{"formula": "nickel gallium aluminum silicide (Ni2GaAl2Si)", "sg": "I-42d", "xc": "r²SCAN", "ΔH_f [eV/atom]": -0.5}
{"formula": "hR6-CaSi2", "expt.": "formation enthalpy = -151 kJ/mol (C12, 298 K)", "xc": "r2SCAN+rVV10", "ΔH_f [eV/atom]": -0.4}